{"compound": "In2Zn3Se6", "space_group": "R3", "method": "r²SCAN and r²SCAN+rVV10", "refractive index for light polarized perpendicular to the c axis": 2.588, "nc": 2.590}
{"compound": "CdAg2SiS4", "space_group": "Pmn21", "method": "r2SCAN meta-GGA", "refractive index na (E ∥ a)": 2.361, "index of refraction for b-polarized light": 2.401, "nc": 2.446}
{"compound": "Cu(C4H4N2)(SCN)", "space_group": "P21", "method": "r2SCAN meta-GGA", "refractive index n for polarisation along θ = 73° from z, φ = 0° from x": 1.712, "refractive index n for polarisation along θ = 17° from z, φ = 180° from x": 1.924, "index of refraction for b-polarized light": 2.182}
{"compound": "diindium triselenide (In2Se3)", "space_group": "I41md", "method": "r²SCAN and r²SCAN+rVV10", "refractive index for light polarized perpendicular to the c axis": 2.316, "nc": 2.247}
{"compound": "AgBiSeS", "space_group": "P63mc", "method": "r²SCAN and r²SCAN+rVV10", "refractive index for light polarized perpendicular to the c axis": 3.805, "nc": 3.051}
{"compound": "SnCuLa3Se7", "space_group": "P63", "method": "r2SCAN meta-GGA", "refractive index for light polarized perpendicular to the c axis": 2.857, "nc": 2.825}
{"compound": "Ta7LuO19", "space_group": "P-6c2", "method": "r2SCAN meta-GGA", "refractive index for light polarized perpendicular to the c axis": 2.229, "nc": 2.288}
{"compound": "SnSr2SeS3", "space_group": "Ama2", "method": "r2SCAN meta-GGA", "refractive index na (E ∥ a)": 2.209, "index of refraction for b-polarized light": 2.237, "nc": 2.260}